With r²SCAN, we obtain for Ru3GaAl2 (Cmmm) an E_above_hull of 0.0 meV/atom, an E_coh per atom of 5.41 eV per atom, a DOS at EF of 0.81 per eV per atom, a γ_bare of 11.46 mJ/(mol K²) and a volumetric mass density of 8.87 g/cc.
Calculations on Pd7P2Te (I4/mmm, tetragonal) with r²SCAN yield an E_above_hull of 67 meV/atom, an E_coh per atom of 4.19 eV per atom, a DOS at EF of 0.53 per eV per atom, a γ_bare of 12.5 mJ/(mol K²), a volumetric mass density of 9.74 g/cc and a formation energy with SOC of -0.408 eV per atom.
Calculations on La2NiCu3As4 (P-4m2) with r²SCAN yield an E_above_hull of 63 meV/atom, an E_coh per atom of 4.34 eV per atom, a DOS at EF of 0.28 per eV per atom, a γ_bare of 6.6 mJ/(mol K²) and a volumetric mass density of 7.62 g/cc.
Calculations on Sn2AuCuY2 (Pm, monoclinic) with r²SCAN yield an E_above_hull of 9 meV/atom, an E_coh per atom of 4.49 eV per atom, a DOS at EF of 0.09 per eV per atom, a γ_bare of 1.32 mJ/(mol K²), a volumetric mass density of 7.87 g/cc and a formation energy with SOC of -0.827 eV per atom.
With r²SCAN, we obtain for Al2Au7Cu3 (P-1, triclinic) an E_above_hull of 56 meV/atom, an E_coh per atom of 3.71 eV per atom, a DOS at EF of 0.26 per eV per atom, a γ_bare of 7.2 mJ/(mol K²), a volumetric mass density of 13.95 g/cc and a formation energy with SOC of -0.154 eV per atom.
Calculations on ordered CsCd0.5Zn0.5Sb (Ibam, orthorhombic) with r2SCAN+rVV10 yield an E_above_hull of 27 meV/atom, an E_coh per atom of 2.19 eV per atom, a DOS at EF of 0.12 per eV per atom, a γ_bare of 0.84 mJ/(mol K²), a volumetric mass density of 5.58 g/cc and a formation energy with SOC of -0.493 eV per atom.
Calculations on Ga3AuLa2 (Fmmm, orthorhombic) with r²SCAN yield an E_above_hull of 37 meV/atom, an E_coh per atom of 4.13 eV per atom, a DOS at EF of 0.66 per eV per atom, a γ_bare of 9.30 mJ/(mol K²), a volumetric mass density of 7.87 g/cc and a formation energy with SOC of -0.838 eV per atom.
Calculations on CaAgGe2 (P21/m) with r²SCAN yield an E_above_hull of 40 meV/atom, an E_coh per atom of 3.56 eV per atom, a DOS at EF of 0.24 per eV per atom, a γ_bare of 2.24 mJ/(mol K²) and a volumetric mass density of 5.73 g/cc.
Calculations on Ti8C3N (P6_3mc, hexagonal) with r²SCAN yield an E_above_hull of 39 meV/atom, an E_coh per atom of 6.32 eV per atom, a DOS at EF of 0.58 per eV per atom, a γ_bare of 16.3 mJ/(mol K²) and a volumetric mass density of 4.62 g/cc.
Calculations on ZnAg2Zr (F-43m, cubic) with r²SCAN yield an E_above_hull of 80 meV/atom, an E_coh per atom of 3.32 eV per atom, a DOS at EF of 0.39 per eV per atom, a γ_bare of 3.68 mJ/(mol K²) and a volumetric mass density of 8.85 g/cc.
With r2SCAN+rVV10, we obtain for Bi2GaCa (P4/nmm, tetragonal) an E_above_hull of 106 meV/atom, an E_coh per atom of 2.98 eV per atom, a DOS at EF of 0.34 per eV per atom, a γ_bare of 3.20 mJ/(mol K²), a volumetric mass density of 7.89 g/cc and a formation energy with SOC of -0.368 eV per atom.
With r²SCAN, we obtain for LaFe2C3 (Cmcm) an E_above_hull of 152 meV/atom, an E_coh per atom of 6.04 eV per atom, a DOS at EF of 0.08 per eV per atom, a γ_bare of 1.08 mJ/(mol K²) and a volumetric mass density of 6.23 g/cc.
With r²SCAN, we obtain for Ni14AlSi (P4/mmm) an E_above_hull of 32 meV/atom, an E_coh per atom of 4.77 eV per atom, a DOS at EF of 1.17 per eV per atom, a γ_bare of 44.0 mJ/(mol K²) and a volumetric mass density of 8.56 g/cc.
Calculations on GaNbHfC (P-3m1, trigonal) with r²SCAN yield an E_above_hull of 35 meV/atom, an E_coh per atom of 6.53 eV per atom, a DOS at EF of 0.28 per eV per atom, a γ_bare of 2.64 mJ/(mol K²), a volumetric mass density of 9.58 g/cc and a formation energy with SOC of -0.722 eV per atom.
With r²SCAN, we obtain for Ni2AuSe3 (P-3m1) an E_above_hull of 59 meV/atom, an E_coh per atom of 3.63 eV per atom, a DOS at EF of 0.24 per eV per atom, a γ_bare of 3.42 mJ/(mol K²), a volumetric mass density of 8.51 g/cc and a formation energy with SOC of -0.232 eV per atom.
With r²SCAN, we obtain for In2Pd4YBa (P-6m2, hexagonal) an E_above_hull of 23 meV/atom, an E_coh per atom of 4.19 eV per atom, a DOS at EF of 0.48 per eV per atom, a γ_bare of 9.04 mJ/(mol K²) and a volumetric mass density of 8.00 g/cc.
With r²SCAN, we obtain for Zn2PdMn (I4/mmm, tetragonal) an E_above_hull of 0.0 meV/atom, an E_coh per atom of 2.94 eV per atom, a DOS at EF of 0.32 per eV per atom, a γ_bare of 3.04 mJ/(mol K²) and a volumetric mass density of 8.54 g/cc.
With r²SCAN, we obtain for Cu3Si (Cmcm, orthorhombic) an E_above_hull of 15 meV/atom, an E_coh per atom of 4.15 eV per atom, a DOS at EF of 0.25 per eV per atom, a γ_bare of 2.36 mJ/(mol K²) and a volumetric mass density of 7.80 g/cc.
Calculations on Ca5In3 (P-62m) with r²SCAN yield an E_above_hull of 31 meV/atom, an E_coh per atom of 2.67 eV per atom, a DOS at EF of 0.24 per eV per atom, a γ_bare of 4.64 mJ/(mol K²) and a volumetric mass density of 3.75 g/cc.
With r²SCAN, we obtain for Cu9Ti (C2/m, monoclinic) an E_above_hull of 24 meV/atom, an E_coh per atom of 3.99 eV per atom, a DOS at EF of 0.43 per eV per atom, a γ_bare of 10.2 mJ/(mol K²) and a volumetric mass density of 8.63 g/cc.
Calculations on SrMgPd (P4/nmm) with r²SCAN yield an E_above_hull of 8 meV/atom, an E_coh per atom of 3.06 eV per atom, a DOS at EF of 0.36 per eV per atom, a γ_bare of 2.52 mJ/(mol K²) and a volumetric mass density of 4.72 g/cc.
Calculations on Pt3CuO8 (R-3m, rhombohedral) with r2SCAN+rVV10 yield an E_above_hull of 113 meV/atom, an E_coh per atom of 4.31 eV per atom, a DOS at EF of 0.04 per eV per atom, a γ_bare of 1.1 mJ/(mol K²), a volumetric mass density of 9.33 g/cc and a formation energy with SOC of -0.557 eV per atom.
With r²SCAN, we obtain for Ni2SnAs (Pmmn) an E_above_hull of 0.0 meV/atom, an E_coh per atom of 4.14 eV per atom, a DOS at EF of 0.62 per eV per atom, a γ_bare of 5.84 mJ/(mol K²), a volumetric mass density of 8.38 g/cc and a formation energy with SOC of -0.283 eV per atom.
Calculations on Pt4PdNi5 (P4/mmm, tetragonal) with r²SCAN yield an E_above_hull of 13 meV/atom, an E_coh per atom of 5.11 eV per atom, a DOS at EF of 1.04 per eV per atom, a γ_bare of 24.6 mJ/(mol K²), a volumetric mass density of 14.99 g/cc and a formation energy with SOC of -0.093 eV per atom.
Calculations on CoMgSc (Cmcm, orthorhombic) with r²SCAN yield an E_above_hull of 71 meV/atom, an E_coh per atom of 3.62 eV per atom, a DOS at EF of 0.54 per eV per atom, a γ_bare of 3.84 mJ/(mol K²) and a volumetric mass density of 3.76 g/cc.
Calculations on GaRu5Y6 (Immm, orthorhombic) with r²SCAN yield an E_above_hull of 22 meV/atom, an E_coh per atom of 5.31 eV per atom, a DOS at EF of 0.34 per eV per atom, a γ_bare of 9.5 mJ/(mol K²) and a volumetric mass density of 7.66 g/cc.
Calculations on ZnAu6Sr2Ge (C2/m, monoclinic) with r²SCAN yield an E_above_hull of 96 meV/atom, an E_coh per atom of 3.43 eV per atom, a DOS at EF of 0.31 per eV per atom, a γ_bare of 7.2 mJ/(mol K²), a volumetric mass density of 10.76 g/cc and a formation energy with SOC of -0.486 eV per atom.
With r²SCAN, we obtain for Sn2TaTi3C2 (P3m1, trigonal) an E_above_hull of 24 meV/atom, an E_coh per atom of 6.18 eV per atom, a DOS at EF of 0.46 per eV per atom, a γ_bare of 8.64 mJ/(mol K²), a volumetric mass density of 8.11 g/cc and a formation energy with SOC of -0.707 eV per atom.
Calculations on SnSc4SbN2 (P-6m2, hexagonal) with r²SCAN yield an E_above_hull of 138 meV/atom, an E_coh per atom of 5.34 eV per atom, a DOS at EF of 0.52 per eV per atom, a γ_bare of 9.84 mJ/(mol K²), a volumetric mass density of 5.51 g/cc and a formation energy with SOC of -1.406 eV per atom.
Calculations on In2VTi3 (Cmmm, orthorhombic) with r²SCAN yield an E_above_hull of 50 meV/atom, an E_coh per atom of 4.09 eV per atom, a DOS at EF of 0.49 per eV per atom, a γ_bare of 6.96 mJ/(mol K²) and a volumetric mass density of 6.46 g/cc.
Calculations on Y2AlSi (P21/m) with r²SCAN yield an E_above_hull of 5 meV/atom, an E_coh per atom of 4.86 eV per atom, a DOS at EF of 0.35 per eV per atom, a γ_bare of 3.32 mJ/(mol K²) and a volumetric mass density of 4.11 g/cc.
With r2SCAN+rVV10, we obtain for HfRaAs2 (R-3m, rhombohedral) an E_above_hull of 24 meV/atom, an E_coh per atom of 4.79 eV per atom, a DOS at EF of 0.13 per eV per atom, a γ_bare of 1.28 mJ/(mol K²), a volumetric mass density of 8.40 g/cc and a formation energy with SOC of -1.172 eV per atom.